Computed values

AuIn [Pm-3m] by DFT-HSE06 → calculated electronic band gap 0.0 eV [lab value: AuIn (phase not stated): band gap 0 eV (a metal, no gap)]
Sr2PtIn2 [C2/m, No. 12] by DFT-r2SCAN → imaginary dielectric function ε2 (interband only) at 0.5 eV 63, imaginary dielectric function ε2 (interband only) at 0.75 eV 38, imaginary dielectric function ε2 (interband only) at 1 eV 29, imaginary dielectric function ε2 (interband only) at 1.25 eV 18, imaginary dielectric function ε2 (interband only) at 1.5 eV 12, imaginary dielectric function ε2 (interband only) at 2 eV 14
BiCu3Se3 [R-3, No. 148] by r2SCAN shifted to the HSE06 gap + SOC → refractive index in the long-wavelength limit 4.70, high-frequency dielectric constant ε∞ 22.1, refractive index n (λ = 589 nm) 3.49, birefringence in the long-wavelength limit 0.297, birefringence Δn at 589 nm 0.855, photon energy at which the direct absorption coefficient reaches 1 μm⁻¹ 0.88 eV
LaGd2Mg3Ir3 [Amm2, No. 38] by DFT-r2SCAN → average net Bader charge per La atom 1.31 e, average net Bader charge per Gd atom 1.45 e, average net Bader charge per Mg atom 1.46 e, average net Bader charge per Ir atom -2.86 e